Simulation summary

1. Rb₃Ba₂W₂O₈(AsO₄) (P-1): r²SCAN0 volume of the conventional unit cell (40 atoms) 823.2 Å³
2. Hf₃SnO₈ (P-43m): TM volume of the conventional unit cell 132.0 Å³, number of atoms in the cell 12
3. Sr₂Pt₄GaGe₃ (P-4m2): r2SCAN meta-GGA volume of the conventional unit cell (Z = 1) 196.7 Å³, volume per atom 19.67 Å³
4. V₆AlSn (R-3): r²SCAN+D3(BJ)-ATM volume of the conventional unit cell (hexagonal axes) 340.9 Å³, number of atoms in the cell 24